Simulation summary

## CsScW2O8 (P-3m1)
r²SCAN+rVV10 results
unit cell volume: 232.7 Å³
number of formula units Z: 1

## Cd3Hg3S2Se4 (P1)
DFT-PBEsol results
volume of the conventional unit cell: 327.3 Å³
number of formula units Z: 1